First-principles data

Sr3Sn2Si2 [Immm] | r²SCAN | 5s orbital population per Sn atom (occupied states): 1.5 | occupied Sn 5s band centre relative to E_F: -7.72 eV | 5p orbital population per Sn atom (occupied states): 3.5 | occupied Sn 5p band centre relative to E_F: -2.58 eV | 3p orbital population per Si atom (occupied states): 3.3 | occupied Si 3p band centre relative to E_F: -3.29 eV
CaGeI4 [C2/m] | HSE06 | computed minimum direct band gap: 3.15 eV | bandgap calculated with spin–orbit coupling (SOC): 2.90 eV | computed E_g^dir (with SOC): 3.00 eV
ZrCl3 [P63/mcm] | PBEsol | ΔE_f: -1.8 eV/atom [measured: ZrCl3 (phase not stated): formation enthalpy -179 kcal/mol, or -1.94 eV/atom (single crystal, 298.15 K)]
Bi2CuPtO6 [P21/c] | r2SCAN+U | V_zz(Bi): -24.2 ×10²¹ V/m² | electric field gradient asymmetry η at the bismuth nucleus: 0.61 | absolute value of the nuclear quadrupole coupling constant of bismuth: 247 MHz | highest Bi NQR frequency: 39.9 MHz | V_zz(Cu): -13.4 ×10²¹ V/m² | electric field gradient asymmetry η at the copper nucleus: 0.14
Ba2Pt6SnGe [C2/m] | r²SCAN | ρ × λ (worst axis): 42.6 ×10⁻¹⁶ Ω m²
Bi2Te3 [C2/m], (001) slab, top layer 2 Te, then Bi | r2SCAN+rVV10 | surface formation energy: 0.2 J/m2
Na2CaHfTe4 [P2/m] | rev-vdW-DF2 | cell volume per atom: 30 Å^3/atom
HfPdGe [P21/m], (001) surface, ending in Pd over Ge and Hf | r²SCAN | displacement of surface palladium atoms away from the middle of the slab: -0.19 Å
Na4Li2SnO5 [I4mm] | r²SCAN | mean Na Bader volume: 7.9 Å^3 | mean Li Bader volume: 3.2 Å^3 | mean Sn Bader volume: 12.0 Å^3 | mean O Bader volume: 17.5 Å^3
SrNiScSe3 [Cmcm] | HSE06 | computed minimum direct band gap: 1.09 eV
ZrNi2Si2 on a GaAs(001) substrate | r²SCAN | areal energy density of the interface: 0.95 J/m2
NbAu [Cmme] | r²SCAN | cell volume per atom: 18 Å^3/atom
Ca2PdSn6 [Amm2] | r²SCAN | Fermi-level DOS projected onto Ca 3d orbitals (per eV per Ca atom): 0.32 | Fermi-level DOS projected onto Pd 4d orbitals (per eV per Pd atom): 0.18 | Fermi-level DOS projected onto Sn 5s orbitals (per eV per Sn atom): 0.037 | Fermi-level DOS projected onto Sn 5p orbitals (per eV per Sn atom): 0.37
MgAg2Sn [P4/mmm] | rSCAN | computed energy band gap: 0.0 eV
Pd12Au3Ge [P4/mmm] | r²SCAN | 4d orbital population per Pd atom (occupied states): 9.3 | occupied Pd 4d band centre relative to E_F: -2.42 eV | 5d orbital population per Au atom (occupied states): 9.7 | occupied Au 5d band centre relative to E_F: -4.01 eV | 4s orbital population per Ge atom (occupied states): 1.5 | occupied Ge 4s band centre relative to E_F: -9.07 eV
Sc6Ge2PSe3 [C2/m] | r²SCAN | 3d orbital population per Sc atom (occupied states): 1.8 | occupied Sc 3d band centre relative to E_F: -2.83 eV | 4s orbital population per Ge atom (occupied states): 1.4 | occupied Ge 4s band centre relative to E_F: -8.53 eV | 4p orbital population per Ge atom (occupied states): 3.4 | occupied Ge 4p band centre relative to E_F: -2.00 eV
In8Sn2O15 [C2/c] | HSE06 | computed energy band gap: 0.0 eV
NiAl2S4 [P4122] | r²SCAN | energy separation to the next valence band of the same spin: 0.00 eV
RuIr3O8 [Immm] | r²SCAN | net spin moment: 0.0 μB per atom
KNaGeO3 [Pna21], (010) slab, top layer K, then O, from the bulk band edges | HSE06 | E_vac − E_CBM: -0.4 eV
C18H10N2SSe [Pmn21] | r2SCAN+rVV10 | energy above the convex hull: 242 meV per atom | crystal binding energy relative to isolated atoms: 5.45 eV/atom | ρ_calc: 1.81 g/cc
TiPt3S3Se5 [Pm] | PBEsol+DMFT | largest screened d-shell local moment in the paramagnetic phase: 0.053 μB | largest equal-time local magnetic moment of any d shell: 1.457 μB
PbGeTe2 [Fd-3m] | r2SCAN+rVV10 | cell volume per atom: 30 Å^3/atom
Cu2HgSnTe2Se2 [C2] | the study of doping limits (r2SCAN+rVV10, against HSE06's band edges) | n-type doping limit (E_CBM − E_F): -0.02 eV | p-type doping limit above the VBM: -0.05 eV | lesser of the p-type doping limit above E_V and the n-type doping limit below E_C: -0.05 eV
Ho2Al3Ge4 [Cmce] | r²SCAN | absorptive part of the interband relative permittivity at 3 eV: 24 | absorptive part of the interband relative permittivity at 5 eV: 8.2
Zr5Al2C3 [R-3m] | r²SCAN | elastic shear modulus: 107 GPa | modulus of elasticity in tension: 256 GPa | Poisson's ratio ν: 0.20 | ρ_calc: 5.48 g/cc | bulk modulus (K): 141 GPa | universal elastic anisotropy index: 0.04
MgMnNi2N [P4/mmm] | vdW-DF2 | cell volume per atom: 12 Å^3/atom
Mg3PdAu5Zn3 [Imm2], [100] axis strained uniaxially by +1% | HSE06 | density of states N(E) averaged over approximately E_F ± 0.4 eV: 0.227 states/eV per atom | E_strain: 0.656 meV per atom | applied uniaxial stress (σ > 0 for tension): 0.784 GPa
SrPt3Al2 [P6/mmm], (10-10) slab, top layer SrPt, then Al | r²SCAN | work function: 3.6 eV
ScZr2In [Cmcm] | r²SCAN | avg. Bader charge (Sc): 1.19 e | avg. Bader charge (Zr): 0.24 e | avg. Bader charge (In): -1.68 e
urusovite (CuAlO(AsO4)) | HSE06 | computed energy band gap: 4.4 eV
Sc6TaO12 [R-3] | r²SCAN | √⟨u²⟩ per Cartesian component for Sc at 298 K: 0.079 Å | √⟨u²⟩ per Cartesian component for Ta at 298 K: 0.069 Å | √⟨u²⟩ per Cartesian component for O at 298 K: 0.087 Å